DFT results

Ba3SiTeSe4 [I4/mcm] by r2SCAN meta-GGA -> mass per unit volume 5.05 g/cc, energy relative to competing phases 47 meV atom⁻¹, cohesive energy of the solid 4.33 eV per atom
HgMg3Se4 [P-43m, #215], point defect H_i, in the growth that favours it most by r²SCAN+rVV10 with HSE06 band edges -> charge-state +1 formation energy (EF at the VB maximum) 0.07 eV, charge-state -1 formation energy (EF at the VB maximum) 3.81 eV
GaScN2 [Cm, #8], +1% uniaxial strain along [010] by PET-OMAD-S (machine-learned potential) -> frequency of the lowest Γ-point optical mode (negative values denote imaginary frequencies) 134.0 cm^-1
Pd(BF4)F [P4/n], at 300 K by r2SCAN meta-GGA -> cubic anharmonicity of the forces at classical thermal amplitudes as a percentage of the harmonic term 17
NiWB [Pnma, #62] by r2SCAN meta-GGA -> Re εr at 633 nm wavelength 6.9, Im(ε) at 633 nm 29
Zn2Pd3Zr [P-3m1, #164] by r2SCAN meta-GGA -> Zr 4d PDOS at EF (states/eV/Zr atom) 1.08, Pd 4d PDOS at EF (states/eV/Pd atom) 0.24, Zn 3d PDOS at EF (states/eV/Zn atom) 0.008
Hg2CuTi-type AlNiMn2 by r2SCAN meta-GGA -> absorption cross section per particle volume (C_abs/V) for a small sphere immersed in water, 400 to 700 nm 12 μm²/μm³, absorption cross section per particle volume (C_abs/V) for a small sphere immersed in water, 700 to 1350 nm 6.6 μm²/μm³
Ba5Bi2O2 [Ima2] by r²SCAN+rVV10 -> computed smallest direct band-gap energy Eg,dir 1.33 eV